[r2SCAN] Cs2Cd3PbBi4 (space group P-4m2): V/N = 37 Å³ per atom
[r2SCAN] MgNb₂O₄ (space group #58): V/N = 11 Å³ per atom